Formula & Space group & Case & measured & Functional & Result \\
\hline
LiMgCuGa & No. 216 & - & - & r²SCAN, harmonic & r2SCAN ratio of the top to the bottom of the first phonon gap (1 if gapless) 1.28; r2SCAN-calculated energy of zero-point motion 40.1 meV per atom; r2SCAN phonon entropy Sph(298 K) 116.8 J/(mol K) \\
Be4GeTe5 & P3m1 & - & - & r²SCAN+rVV10, harmonic & r2SCAN ratio of the top to the bottom of the first phonon gap (1 if gapless) 1.85; r2SCAN-calculated energy of zero-point motion 45.1 meV per atom; r2SCAN phonon entropy Sph(298 K) 302 J/(mol K) \\
ZrNbAl6 & P4/mmm & - & - & r²SCAN, harmonic & r2SCAN ratio of the top to the bottom of the first phonon gap (1 if gapless) 1; r2SCAN-calculated energy of zero-point motion 46.5 meV per atom; r2SCAN phonon entropy Sph(298 K) 185.6 J/(mol K) \\
TaIrSn & P42/mmc & - & - & r²SCAN, harmonic & r2SCAN ratio of the top to the bottom of the first phonon gap (1 if gapless) 1; r2SCAN-calculated energy of zero-point motion 28.4 meV per atom; r2SCAN phonon entropy Sph(298 K) 103.8 J/(mol K) \\
Y2WN4 & No. 62 & - & - & r²SCAN, harmonic & r2SCAN ratio of the top to the bottom of the first phonon gap (1 if gapless) 1.3; r2SCAN-calculated energy of zero-point motion 69.4 meV per atom; r2SCAN phonon entropy Sph(298 K) 140.7 J/(mol K) \\
CuZnS2 & R3m & - & - & r²SCAN, harmonic & r2SCAN ratio of the top to the bottom of the first phonon gap (1 if gapless) 1.4; r2SCAN-calculated energy of zero-point motion 38.8 meV per atom; r2SCAN phonon entropy Sph(298 K) 119.6 J/(mol K) \\
SrIr2P2 & No. 154 & - & - & r²SCAN, harmonic & r2SCAN ratio of the top to the bottom of the first phonon gap (1 if gapless) 1.56; r2SCAN-calculated energy of zero-point motion 41.4 meV per atom; r2SCAN phonon entropy Sph(298 K) 147.0 J/(mol K) \\
AgCd5 & No. 8 & - & - & r²SCAN, harmonic & r2SCAN ratio of the top to the bottom of the first phonon gap (1 if gapless) 1; r2SCAN-calculated energy of zero-point motion 15.5 meV per atom; r2SCAN phonon entropy Sph(298 K) 298.2 J/(mol K) \\
MgTiSb2O8 & No. 65 & - & - & r²SCAN, harmonic & r2SCAN ratio of the top to the bottom of the first phonon gap (1 if gapless) 1; r2SCAN-calculated energy of zero-point motion 76.0 meV per atom; r2SCAN phonon entropy Sph(298 K) 186 J/(mol K) \\
CrHf2N4 & No. 194 & - & - & r²SCAN, harmonic & r2SCAN ratio of the top to the bottom of the first phonon gap (1 if gapless) 1.04; r2SCAN-calculated energy of zero-point motion 66.5 meV per atom; r2SCAN phonon entropy Sph(298 K) 146.3 J/(mol K) \\
Mo24Si7P & No. 204 & element: P & - & r²SCAN, harmonic & r2SCAN ratio of the top to the bottom of the first phonon gap (1 if gapless) 1.03; r2SCAN-calculated energy of zero-point motion 42.3 meV per atom; r2SCAN phonon entropy Sph(298 K) 813 J/(mol K); average vibrational frequency of P (r2SCAN) 251 cm⁻¹; average force constant of the P atoms from the r2SCAN meta-GGA 118 N/m; one-dimensional root-mean-square displacement of phosphorus at 0 K from r2SCAN 0.0479 Å \\
La2Zr2O7 & Fd-3m & - & - & r²SCAN, harmonic & r2SCAN ratio of the top to the bottom of the first phonon gap (1 if gapless) 1.17; r2SCAN-calculated energy of zero-point motion 57.6 meV per atom; r2SCAN phonon entropy Sph(298 K) 246 J/(mol K) \\
Ni3Si & Pm-3m & - & - & r²SCAN, harmonic & r2SCAN ratio of the top to the bottom of the first phonon gap (1 if gapless) 1; r2SCAN-calculated energy of zero-point motion 43.4 meV per atom; r2SCAN phonon entropy Sph(298 K) 100.0 J/(mol K) \\
Al2SiTe & I-42d & - & - & r²SCAN, harmonic & r2SCAN ratio of the top to the bottom of the first phonon gap (1 if gapless) 1.04; r2SCAN-calculated energy of zero-point motion 43.3 meV per atom; r2SCAN phonon entropy Sph(298 K) 114.0 J/(mol K) \\
As2SeS2 & No. 31 & - & - & r²SCAN+rVV10, harmonic & r2SCAN ratio of the top to the bottom of the first phonon gap (1 if gapless) 1.15; r2SCAN-calculated energy of zero-point motion 35.2 meV per atom; r2SCAN phonon entropy Sph(298 K) 169.5 J/(mol K) \\
CdV2O6 & Pnma & - & - & r²SCAN, harmonic & r2SCAN ratio of the top to the bottom of the first phonon gap (1 if gapless) 1.03; r2SCAN-calculated energy of zero-point motion 71.8 meV per atom; r2SCAN phonon entropy Sph(298 K) 178.2 J/(mol K) \\
BS & P-3m1 & - & - & r²SCAN+rVV10, harmonic & r2SCAN ratio of the top to the bottom of the first phonon gap (1 if gapless) 1.3; r2SCAN-calculated energy of zero-point motion 93.5 meV per atom; r2SCAN phonon entropy Sph(298 K) 24.2 J/(mol K) \\
TiNb3Te3I5 & R3m & - & - & r²SCAN+rVV10, harmonic & r2SCAN ratio of the top to the bottom of the first phonon gap (1 if gapless) 1.12; r2SCAN-calculated energy of zero-point motion 25.2 meV per atom; r2SCAN phonon entropy Sph(298 K) 476 J/(mol K) \\
MgCu2Ge & No. 63 & - & - & r²SCAN, harmonic & r2SCAN ratio of the top to the bottom of the first phonon gap (1 if gapless) 1; r2SCAN-calculated energy of zero-point motion 30.3 meV per atom; r2SCAN phonon entropy Sph(298 K) 136.4 J/(mol K) \\
BaAl2O(BO3)2 & R32 & - & - & r²SCAN, harmonic & r2SCAN ratio of the top to the bottom of the first phonon gap (1 if gapless) 1.09; r2SCAN-calculated energy of zero-point motion 98.7 meV per atom; r2SCAN phonon entropy Sph(298 K) 211 J/(mol K) \\
TeO3 & R-3c & - & standard entropy = 63.48 J/(mol K) (298 K) & r²SCAN+rVV10, harmonic & r2SCAN ratio of the top to the bottom of the first phonon gap (1 if gapless) 1.24; r2SCAN-calculated energy of zero-point motion 78.9 meV per atom; r2SCAN phonon entropy Sph(298 K) 61.6 J/(mol K) \\
Ca5V3O13 & P63/m & - & - & harmonic phonons (r²SCAN, with PBEsol+U's Born charges) & r2SCAN ratio of the top to the bottom of the first phonon gap (1 if gapless) 1.06; r2SCAN-calculated energy of zero-point motion 67.5 meV per atom; r2SCAN phonon entropy Sph(298 K) 445 J/(mol K); harmonic phonon specific heat Cph at 298 K using the r2SCAN functional 399 J/(mol K) \\
AgHg2BSe4 & No. 82 & - & - & r²SCAN+rVV10, harmonic & r2SCAN ratio of the top to the bottom of the first phonon gap (1 if gapless) 1.14; r2SCAN-calculated energy of zero-point motion 31.0 meV per atom; r2SCAN phonon entropy Sph(298 K) 338.4 J/(mol K) \\
ordered Ba3.75Ca0.25OF6 & No. 8 & - & - & r²SCAN, harmonic & r2SCAN ratio of the top to the bottom of the first phonon gap (1 if gapless) 1.13; r2SCAN-calculated energy of zero-point motion 34.1 meV per atom; r2SCAN phonon entropy Sph(298 K) 355 J/(mol K) \\
BaSnAs2 & No. 140 & - & - & r²SCAN, harmonic & r2SCAN ratio of the top to the bottom of the first phonon gap (1 if gapless) 1.1; r2SCAN-calculated energy of zero-point motion 22.6 meV per atom; r2SCAN phonon entropy Sph(298 K) 166.4 J/(mol K) \\
MnNi4Ga3 & No. 166 & - & - & r²SCAN, harmonic & r2SCAN ratio of the top to the bottom of the first phonon gap (1 if gapless) 1; r2SCAN-calculated energy of zero-point motion 31.5 meV per atom; r2SCAN phonon entropy Sph(298 K) 260.8 J/(mol K) \\
Zr5Al3N & No. 193 & - & - & r²SCAN, harmonic & r2SCAN ratio of the top to the bottom of the first phonon gap (1 if gapless) 1.1; r2SCAN-calculated energy of zero-point motion 41.3 meV per atom; r2SCAN phonon entropy Sph(298 K) 252.9 J/(mol K) \\
Sr3Y4O9 & No. 146 & - & - & r²SCAN+rVV10, harmonic & r2SCAN ratio of the top to the bottom of the first phonon gap (1 if gapless) 1.04; r2SCAN-calculated energy of zero-point motion 51.8 meV per atom; r2SCAN phonon entropy Sph(298 K) 387 J/(mol K) \\
Ti2ON & No. 166 & - & - & r²SCAN, harmonic & r2SCAN ratio of the top to the bottom of the first phonon gap (1 if gapless) 1.04; r2SCAN-calculated energy of zero-point motion 68.2 meV per atom; r2SCAN phonon entropy Sph(298 K) 67.6 J/(mol K); volumetric heat capacity at 298 K in the harmonic approximation (r2SCAN) 3.26 MJ/(m³·K) \\
Hf3Ni3As4 & No. 220 & - & - & r²SCAN+rVV10, harmonic & r2SCAN ratio of the top to the bottom of the first phonon gap (1 if gapless) 1.07; r2SCAN-calculated energy of zero-point motion 32.8 meV per atom; r2SCAN phonon entropy Sph(298 K) 322 J/(mol K) \\
In2SbSe2 & No. 164 & - & - & r²SCAN+rVV10, harmonic & r2SCAN ratio of the top to the bottom of the first phonon gap (1 if gapless) 1.25; r2SCAN-calculated energy of zero-point motion 23.2 meV per atom; r2SCAN phonon entropy Sph(298 K) 215.0 J/(mol K) \\
MgCo3B2 & No. 191 & - & - & r²SCAN, harmonic & r2SCAN ratio of the top to the bottom of the first phonon gap (1 if gapless) 1.19; r2SCAN-calculated energy of zero-point motion 63.9 meV per atom; r2SCAN phonon entropy Sph(298 K) 116.4 J/(mol K) \\